compound, symmetry, functional, remark, result
orthorhombic TaTlSe3, Pnma, r²SCAN+rVV10, has imaginary modes, most negative phonon frequency -27 cm-1; maximum phonon frequency 281 cm-1; maximum longitudinal phonon frequency at the Gamma point 281 cm-1
Ba2CaV2O8, R-3m, r²SCAN, has imaginary modes, most negative phonon frequency -84 cm-1; maximum phonon frequency 1013 cm-1; maximum longitudinal phonon frequency at the Gamma point 1013 cm-1
orthorhombic Ba5Sb2O10, Cmc2_1, r²SCAN, has imaginary modes, most negative phonon frequency -68 cm-1; maximum phonon frequency 735 cm-1
rhombohedral Sr2BaTeO6, R-3, r²SCAN, has imaginary modes, most negative phonon frequency -19 cm-1; maximum phonon frequency 697 cm-1